Computed values

crystal, space group, method, result
Cl4I2NpTl2, "I4/mmm, No. 139", r2SCAN+U, main component Vzz of the EFG tensor at Cl 2.46 ×10²¹ V/m²; EFG asymmetry (Cl) 0.81; Cl quadrupolar coupling constant CQ (absolute value) 4.87 MHz; maximum chlorine nuclear quadrupole resonance (NQR) frequency 2.69 MHz
TiVC, P3m1, r2SCAN, main component Vzz of the EFG tensor at Ti 0.00 ×10²¹ V/m²; main component Vzz of the EFG tensor at V -1.20 ×10²¹ V/m²; EFG asymmetry (V) 0.00; V quadrupolar coupling constant CQ (absolute value) 1.51 MHz; maximum vanadium nuclear quadrupole resonance (NQR) frequency 0.325 MHz; main component Vzz of the EFG tensor at C 0.08 ×10²¹ V/m²
CIn2OSc6, "Fm-3m, No. 225", r2SCAN, main component Vzz of the EFG tensor at Sc -5.95 ×10²¹ V/m²; EFG asymmetry (Sc) 0.00; Sc quadrupolar coupling constant CQ (absolute value) 31.7 MHz; maximum scandium nuclear quadrupole resonance (NQR) frequency 6.79 MHz; main component Vzz of the EFG tensor at In 0.00 ×10²¹ V/m²; main component Vzz of the EFG tensor at C 0.00 ×10²¹ V/m²
AgBr2Li, "P-4m2, No. 115", r2SCAN+rVV10, main component Vzz of the EFG tensor at Li 0.025 ×10²¹ V/m²; EFG asymmetry (Li) 0.00; Li quadrupolar coupling constant CQ (absolute value) 0.025 MHz; maximum lithium nuclear quadrupole resonance (NQR) frequency 0.012 MHz; main component Vzz of the EFG tensor at Ag -1.80 ×10²¹ V/m²; EFG asymmetry (Ag) 0.00
La2GdSbO7, Imma, r2SCAN, main component Vzz of the EFG tensor at Gd 24.9 ×10²¹ V/m²; EFG asymmetry (Gd) 0.38; Gd quadrupolar coupling constant CQ (absolute value) 766 MHz; maximum gadolinium nuclear quadrupole resonance (NQR) frequency 392 MHz; main component Vzz of the EFG tensor at Sb 10.4 ×10²¹ V/m²; EFG asymmetry (Sb) 0.36
ScAg3, Pmmn, r2SCAN, main component Vzz of the EFG tensor at Sc -0.67 ×10²¹ V/m²; EFG asymmetry (Sc) 0.94; Sc quadrupolar coupling constant CQ (absolute value) 3.59 MHz; maximum scandium nuclear quadrupole resonance (NQR) frequency 0.696 MHz
In9Sc2Y, "P4/mmm, No. 123", r2SCAN, main component Vzz of the EFG tensor at Y 1.22 ×10²¹ V/m²; EFG asymmetry (Y) 0.00; main component Vzz of the EFG tensor at Sc -0.25 ×10²¹ V/m²; EFG asymmetry (Sc) 0.00; Sc quadrupolar coupling constant CQ (absolute value) 1.34 MHz; maximum scandium nuclear quadrupole resonance (NQR) frequency 0.287 MHz
As4NiPd3Ti2Zr, "Pm, No. 6", r2SCAN, main component Vzz of the EFG tensor at Zr -4.74 ×10²¹ V/m²; EFG asymmetry (Zr) 0.88; Zr quadrupolar coupling constant CQ (absolute value) 20.2 MHz; maximum zirconium nuclear quadrupole resonance (NQR) frequency 5.43 MHz; main component Vzz of the EFG tensor at Ni 0.82 ×10²¹ V/m²; EFG asymmetry (Ni) 0.80